Computed values

Ca2SeS2 (#12) by PET-MAD-S 1.6 (machine-learned potential) => lowest q = 0 optical phonon frequency ν_opt (minus sign if imaginary) -29.34 cm-1
Sb3S4Cl (C2/m), (100) surface by DFT (r2SCAN) => surface formation energy 0.04 J/m^2
LaScZn2Ga2 (#164) by DFT (r2SCAN) => imaginary part of the dielectric constant due to interband transitions at 3 eV 13, imaginary part of the dielectric constant due to interband transitions at 5 eV 10
KCr3S3 (P63/m) by DFT (r2SCAN) => net spin moment 0.00 μB/atom
LaPd2Zn3 (P6/mmm) by DFT (r2SCAN) => shear elastic modulus 33.5 GPa, Young's modulus E 90.9 GPa, Poisson ratio 0.35, crystal density 8.39 g cm⁻³, incompressibility K 104 GPa, universal anisotropy index (5G_V/GR + KV/KR − 6) 0.15
BaRh2GeP (#107) by DFT (r2SCAN) => real part of the dielectric constant at a wavelength of 633 nm 4.1, ε2 at 633 nm 13
Ag(100)/Li3Sb(100) interface by r2SCAN+rVV10 => minimum interfacial distance 2.65 angstrom, interfacial dipole 2.02 eV
Mn2Fe3Ga3 (#47) by DFT-PBEsol => intrinsic resistivity at 300 K 34.0 uOhm cm
Ba3Cu2O6(101) slab (#139), 3.8 Å film by PBEsol+DMFT => calculated electronic band gap 0.00 eV
Sc(NH3)Cl3 (#2) by r2SCAN+rVV10 (remark: without LO-TO splitting) => top zone-centre optical mode 3504 cm-1
ordered CuGa0.5Al0.5Se2 (#82) by DFT (r2SCAN) (remark: signs depend on the cell's orientation) => electro-optic coefficient r41 2.25 pm/V, electro-optic coefficient r63 2.16 pm/V, electro-optic coefficient r13 0.28 pm/V, electro-optic coefficient r51 0.26 pm/V
Tl2PbPaBr8 (#10) by r2SCAN+rVV10 => E_hull 79 meV/atom, cohesive energy Ec 3.45 eV/atom, crystal density 5.38 g cm⁻³, formation energy with SOC -1.183 eV/atom
CsZnTlF4 (#107), +1% uniaxial strain along [001] by HSE06+BSE => electron–hole binding energy of the lowest direct excitonic state 0.963 eV, EX (lowest bright state) 4.823 eV, RI at 589 nm (incl. excitons) 1.824
InSnBi (#156) by SevenNet-l3i5 (machine-learned potential) => ΔHf 0.05 eV/atom
Tl2SbCl5 (#5) by r2SCAN+rVV10 => electron effective mass mn* (density of states) 3.8 m_0, effective density of states for electrons at T = 300 K 1.9e+20 cm^-3, energy separation between the two lowest conduction bands 1.06 eV, hole eff. mass 1.4 m_0, mdh* 3.3 m_0, 300 K effective density of valence-band states NV 1.5e+20 cm^-3
CaRu2Sb2 (#139) by hybrid DFT (HSE06) => second-order elastic constant C33 161.4 GPa, second-order elastic constant C44 34.54 GPa, νH 0.301, longitudinal wave velocity of the polycrystalline aggregate 4.755 km s⁻¹, S-wave velocity of the polycrystalline material 2.537 km s⁻¹, θD^el 304.1 K
PdNi2RhO6 (#146) by PBEsol+DMFT => largest paramagnetic-state d-shell local moment at long times 1.767 μ_B, largest instantaneous d-shell moment m_inst 1.846 μ_B
Sr4In2N (#141) by DFT (r2SCAN) => imaginary part of the dielectric constant due to interband transitions at 3 eV 9.1, imaginary part of the dielectric constant due to interband transitions at 5 eV 4.3
MnThSe3 (#63) by DFT (r2SCAN) => energy offset ΔE to the next same-spin valence band 0.41 eV
BaAg2Hg2O4 (#125), mobile electrons by r2SCAN with spin–orbit coupling => largest ratio of power factor to scattering time at 300 K with a thermopower of at least 100 μV/K in magnitude 2.3 ×10¹⁰ W/(m K² s), largest ratio of power factor to scattering time at 600 K with a thermopower of at least 100 μV/K in magnitude 6.3 ×10¹⁰ W/(m K² s), largest ratio of power factor to scattering time at 900 K with a thermopower of at least 100 μV/K in magnitude 13 ×10¹⁰ W/(m K² s)
hexagonal perovskite Ba3MgSb2O9, magnesium monovacancy by r2SCAN with HSE06 band edges => unpaired-electron count n_unp at a net charge of -1 1, unpaired-electron count n_unp at a net charge of -2 0.00
Y6Co2Pt (#71) by DFT (r2SCAN) => ρλ product along the least favorable axis 62.0 ×10⁻¹⁶ Ω m², spin polarisation of the current 7 %
Ag2CdPbS2Se2 (#42), +2.4% shear strain between [100] and [010] by HSE12+SOC (remark: doubtful) => calculated minimum direct band gap 0.524 eV
vacancy-ordered double perovskite cesium zirconium bromide (#225), on the lattice of Rb2ZrBr6 by DFT (r2SCAN) => lowest q = 0 optical phonon frequency ν_opt (minus sign if imaginary) 36.58 cm-1, ε∞ (isotropic average) 3.415, orientationally averaged refractive index in the long-wavelength limit 1.848, Δn (ne − no) 0.000